r2SCAN predicts that F4 Fe1 I1 Tl2 [Amm2, No. 38] has a density of 6.57 g/cm³, an energy above competing phases of 35 meV/atom and a cohesive energy of 3.68 eV/atom.
PBE gives scandium aluminum silicide (Sc3Al6Si2) [C2/m, No. 12] a density of 3.06 g/cm³, a cohesive energy of 4.30 eV/atom and a states at Fermi level of 0.37 per eV per atom.
r2SCAN+U+rVV10 predicts that CoReO4 [Immm] has a density of 8.06 g/cm³ and an energy above competing phases of 11 meV/atom.
r2SCAN gives BaMnS2 [Pnma] a density of 4.19 g/cm³ and a cohesive energy of 4.61 eV/atom. When BaMnS2 (Pnma) is measured, the density is 4.19 g/cm³ (SrZnO2 type, X-ray diffraction).